First-principles data

crystal; symmetry; system; method; remark; result
monoclinic Hf₂Ti₃P₂; C2/m; -; r2SCAN; -; electronic DOS at the Fermi energy 0.65 per eV per atom
cubic GaP(110)/tetragonal AlGaAs₂(100) [zincblende (110)] junction; -; -; r²SCAN+rVV10 with HSE06 band edges; not checked against measurements; "valence band offset of GaP with respect to AlGaAs₂ -0.27 eV; conduction band offset of GaP with respect to AlGaAs₂ 0.19 eV"
orthorhombic TiNb₂; Cmmm; -; r2SCAN; without LO-TO splitting; highest-frequency Γ mode without LO–TO splitting 232 cm^-1
hexagonal Y₆CoSb₂; P6̄2m; -; r²SCAN+rVV10; -; net magnetization 0.4 Bohr magnetons per atom
tetragonal Hg₂SnSiP₄; I4̄; -; r2SCAN; -; "P c-axis RMS displacement at 298 K 0.098 Å; r.m.s. amplitude of thermal vibration of P transverse to the c-axis at T = 298 K 0.094 Å"
monoclinic gallium oxide; -; indium–oxygen complex (In_Ga–Oᵢ); HSE06; "the host may rearrange around In_Ga–O_i(+2); shallow levels aren't counted"; max. stable charge state 2 e
rhombohedral Li₄CdN₂; R3̄m; -; B1WC; -; calculated bandgap energy 1.6 eV
Ni2BO4; Pnma; -; r²SCAN+U; -; E_form -1.7 eV per atom
tetragonal germanium monoxide (GeO); I4/m; -; HSE06; -; calculated bandgap energy 2.2 eV
trigonal VMo₂S₄Te₂; P3m1; -; rev-vdW-DF2; -; "density of electronic states g(E) within roughly 0.2 eV on either side of the Fermi level 0.368 states/eV per atom; spin polarization near the Fermi level -37.46 %; maximum local spin moment 0.583 Bohr magnetons"
orthorhombic Mg₂CdZnTe₄; Pmm2; -; HSE06; -; calculated E_g^dir 2.381 eV
Sc2TiO5; Cmc21; at 300 K; r2SCAN; -; "κ_lat 8.8 W/m-K; isotopically pure lattice thermal conductivity 8.9 W/m-K; lattice thermal conductivity of a polycrystal with 100 nm grains 5.7 W/m-K; thermal diffusivity due to phonons 3.6 mm²/s; volumetric heat capacity at constant volume 2.47 MJ/(m³ K); heat-capacity-weighted mean anharmonic linewidth relative to frequency (%) 2.4"
orthorhombic strontium bismuth tantalate (SrBi₂Ta₂O₉); Aea2; CB electrons; r²SCAN + SOC; -; "maximum PF/τ at 300 K 6.3 ×10¹⁰ W/(m K² s); maximum PF/τ at 600 K 19 ×10¹⁰ W/(m K² s); maximum PF/τ at 900 K 34 ×10¹⁰ W/(m K² s)"
tetragonal LaNi₉Si₄; I4/mcm; -; r2SCAN; -; compression modulus 193 GPa
orthorhombic Mn₂RhPd; Cmmm; -; r2SCAN; -; "Mn 3d orbital occupancy per atom 5.5; centre of gravity of the occupied Mn 3d states with respect to the Fermi energy -3.04 eV; Rh 4d orbital occupancy per atom 8.5; centre of gravity of the occupied Rh 4d states with respect to the Fermi energy -2.24 eV; Pd 4d orbital occupancy per atom 9.4; centre of gravity of the occupied Pd 4d states with respect to the Fermi energy -3.20 eV"
K2TlFeF6; P21/c; -; r²SCAN+U; -; "energy above hull (E_hull) 19 meV atom⁻¹; ρ 4.34 g/cc; formation enthalpy with spin-orbit coupling -2.680 eV per atom"